Q: What does r2SCAN meta-GGA give for Ho₂Ni₃Si₅ [Ibam, #72]?
A: The unscreened plasma energy of free electrons is 3.38 eV, the least unscreened plasma energy over polarisations is 2.71 eV, the lowest plasmon is 18.23 eV, the sunlight absorbed by an opaque piece is 45 %, the daylight through a 10 nm film is 25 % and the width of hyperbolic range is 0.00 eV.